Computed values

PBEsol predicts that NiSi [Pmmn] has a conventional cell volume (4 atoms) of 45.21 Å³.

r²SCAN gives ordered Sc0.5In0.5N [No. 33] a unit cell volume of 240.5 Å³ and a number of atoms in the cell of 16.

PBE predicts that AlSbP2Br2 [No. 10] has a volume of the conventional unit cell of 149.5 Å³ and a number of atoms in the cell of 6.

PET-OMAD-S (machine-learned potential) predicts that ordered TiTa0.5Nb0.5MoSi6 [No. 5] has a unit cell volume of 496.0 Å³ and a number of atoms in the cell of 36.